DFT results

crystal; symmetry; theory; remark; result
Ti3Ge; I-4; r2SCAN; -; "cell volume V (32 atoms) 535.7 Å³; volume per atom 16.74 Å³"
dicobalt carbide; Pnnm; HSEsol; -; "cell volume 50.67 Å³; number of atoms in the cell 6"
Ba2ZrPdO6; Fm-3m; BEEF-vdW; -; "unit cell volume 569.2 Å³; number of formula units Z 4; volume per atom 14.23 Å³"
Cs₄Li₂Pr₄Bi₅; P3̄m1; r2SCAN; -; "unit cell volume 705.6 Å³; number of atoms in the cell 15; volume per atom 47.04 Å³"
rock-salt EuS; Fm-3m; PBEsol; -; unit cell volume (Z = 4) 187.8 Å³
barringerite (diiron phosphide); -; r2SCAN; -; "unit cell volume 98.55 Å³; number of formula units Z 3"
Ir₂PdNiSi₄; Pm; SevenNet-0 (machine-learned potential); doubtful: it relaxed to a cell whose proportions differ from the given one's by over 8%; "volume of the conventional unit cell 110.5 Å³; number of atoms in the cell 8; volume per atom 13.82 Å³"
La₈Sn₅Te; I4̄; r2SCAN; -; "unit cell volume 945.3 Å³; number of atoms in the cell 28; volume per atom 33.76 Å³"
Tl₂NpO₂Cl₄; C2/m; r2SCAN+U; -; "conventional cell volume 463.3 Å³; number of atoms in the cell 18"
LuYTa₂O₈; P2; PBE; -; "unit cell volume (Z = 1) 150.4 Å³; volume per atom 12.53 Å³"
YIn₃Sc₄Te₄; I4mm; PBEsol; -; conventional cell volume (Z = 2) 638.6 Å³
Na₃InCl₆; R3; PET-OMat-S (machine-learned potential); -; "unit cell volume (hexagonal axes, Z = 3) 784.3 Å³; volume per atom 26.14 Å³"
Li₂Ta₂SeTe₃; P3m1; PBEsol; -; "unit-cell volume 166.7 Å³; number of formula units Z 1; volume per atom 20.84 Å³"
BaSrAg₄; Immm; r2SCAN+rVV10; -; "unit cell volume 329.8 Å³; number of formula units Z 2; volume per atom 27.49 Å³"
VMnAl2; Imm2; LDA; -; unit cell volume (Z = 2) 98.46 Å³
MnBi2S2Te2; R3m; rev-vdW-DF2; -; "volume of the conventional unit cell (hexagonal axes, Z = 3) 569.1 Å³; volume per atom 27.10 Å³"
CdZnSe2; P-4m2; HSE06; -; unit cell volume (4 atoms) 103.8 Å³
MoW₂NbC₄; Pmm2; SCAN; -; unit cell volume (Z = 1) 84.79 Å³
PtZnAgSb; F-43m; PBEsol; -; "volume of the conventional unit cell 279.4 Å³; number of atoms in the cell 16"
V₃SnC₂; P6₃/mmc; r2SCAN; -; cell volume V (Z = 2) 142.6 Å³
GaAl₅As₆; P3m1; SevenNet-0 (machine-learned potential); -; "volume of the unit cell (Z = 1) 282.5 Å³; volume per atom 23.54 Å³"
LaAu₂InO₄; C2/m; SevenNet-l3i5 (machine-learned potential); -; "cell volume 283.5 Å³; number of atoms in the cell 16; volume per atom 17.72 Å³"
BaHgO₂; P6₃/mmc; HSE06; -; unit cell volume (16 atoms) 377.1 Å³
Cd6BeS3Te4; R3m; PET-OMat-S (machine-learned potential); -; unit cell volume (hexagonal axes, 42 atoms) 1252 Å³